Computed values

Formula  Space group  Case  Method  Remark  Result
tetragonal ordered Hf0.5Ti0.5Pd  I4/mmm, No. 139  -  r²SCAN  -  incompressibility 156 GPa
cubic SrMg3Ir  Pm-3m, No. 221  -  r²SCAN  -  small-sphere absorption in water over the 400–700 nm range 16 μm²/μm³; small-sphere absorption in water over the 700–1350 nm range 15 μm²/μm³
Cd2PbO4  C2/m  -  r²SCAN  doubtful: two programs disagree under PBEsol  calculated density 8.237 g/cm^3; lattice constant a 11.37 Å
Ti3MoIr  Cmcm  -  PBEsol  -  shear elastic modulus 83 GPa; Young's modulus 216 GPa
BaCaLaBiO6  P-1  -  r2SCAN shifted to the HSE06 gap  -  n(589 nm) at 50° from the b axis 2.06; 589 nm refractive index for polarization 24° off the c-axis 2.07; n (λ = 589 nm, E at 44° to a) 2.11
C16H17NO  Pc  -  r2SCAN+rVV10  -  principal component of the electric field gradient at the oxygen site -15.2 ×10²¹ V/m²; η_Q(O) 0.30; O quadrupolar coupling constant C_Q (absolute value) 9.42 MHz; max. NQR freq. (O) 2.78 MHz; principal component of the electric field gradient at the nitrogen site -7.09 ×10²¹ V/m²; η_Q(N) 0.37
orthorhombic Y2RhPt  Amm2, No. 38  -  r²SCAN  -  elastic modulus c11 138 GPa; elastic modulus c12 97.2 GPa; elastic modulus c13 105 GPa; elastic modulus c22 131 GPa; elastic modulus c23 68.6 GPa; elastic modulus c33 161 GPa
Al2O3  -  Zn migration by the interstitial mechanism, θ-phase, charge +2  r²SCAN  this method missed its lab check  E_m along [0 1 0] 0.88 eV
NbV2B6  P6/mmm  -  r²SCAN  -  free-carrier plasma energy without interband screening 6.03 eV; minimum unscreened plasma energy over polarizations 5.55 eV; plasmonic quality factor −ε_1/ε_2 at 633 nm 0.44; solar absorptance of an opaque sample 35 %; daylight transmittance of a 10 nm film 29 %; hyperbolic bandwidth 0.00 eV
rhombohedral Sc4Ru2PdCu  R-3m, No. 166  -  r²SCAN  -  elastic modulus c11 203 GPa; elastic modulus c12 99.2 GPa; elastic modulus c13 94.4 GPa; elastic modulus c33 208 GPa; elastic modulus c44 48.0 GPa; elastic modulus c14 -7.1 GPa
tetragonal MgCuP  P4/nmm, No. 129  -  TPSS  doubtful: the gap is so narrow that the bands may be inverted  electron effective mass m* 0.47 m_0
triclinic BSeS  P-1, No. 2  -  rVV10  -  theoretical energy band gap 1.42 eV